First-principles data

PET-MAD-S 1.6 (machine-learned potential) predicts that ordered Si0.5Sn0.5 (space group P-6m2, no. 187) has a volume per atom of 27.3 Å³/atom. GGA-PBEsol predicts that CNNaO (space group R3m, no. 160) (+2% biaxial strain parallel to (11-20)) has a bulk modulus K of 22 GPa.